Calculated properties

[DFT-r2SCAN] Y₂IrNi₃ in #166: theoretical Eg = 0.00 eV
[r2SCAN+D3(BJ)] Al₄SiGe₃O₁₄ in #166: theoretical Eg = 3.64 eV
[DFT (LDA)] HfZrPtSe₆ in #8: theoretical Eg = 0.55 eV
[DFT-r2SCAN] KW₂O₅(AsO₄) in #19: theoretical Eg = 2.53 eV
[DFT-HSE06] Ca₂ScTaO₆ in #11: theoretical Eg = 5.01 eV
[DFT-r2SCAN] Y3Mg3PtAu2 in P-62m: theoretical Eg = 0.00 eV
[DFT-HSE06] C₇HClKNO₄ in #14: theoretical Eg = 2.47 eV
[DFT-HSE06] C₁₀H₈Cl₂N₂O₂ in #9: theoretical Eg = 4.38 eV
[HISS] UCoP₂ in #139: theoretical Eg = 0.00 eV
[DFT-HSE06] BaPd₂Se₄ in #11: theoretical Eg = 1.12 eV
[DFT-HSE06] TaMoRu₃Rh₃ in #187: theoretical Eg = 0.00 eV
[DFT-HSE06] LaGdCu₂O₂Se₂ in #99: theoretical Eg = 2.43 eV
[DFT-r2SCAN] TiRhCu₂ in #139, +3% uniaxial strain along [100], other dimensions held: theoretical Eg = 0.00 eV
[MN12-SX] NaBeAs in #187: theoretical Eg = 1.34 eV
[DFT (LDA)] Fe2Au5Si in Pbam (remark: not the ground state): theoretical Eg = 0.00 eV
[DFT-r2SCAN] NbMo2Se2Te4 in P3m1, -3% biaxial strain in the (0001) plane: theoretical Eg = 0.00 eV